Simulation summary

a search for surface states (r2SCAN+rVV10) predicts that In7AlSb8 [F-43m] (remark: a narrow gap among heavy atoms, without spin-orbit coupling) has a calculated extension of empty surface states into the gap from the conduction band edge of 0.00 eV, a calculated intrusion of filled surface bands into the bulk gap of 0.00 eV and a calculated portion of the bandgap spanned by surface states of 0.00 eV.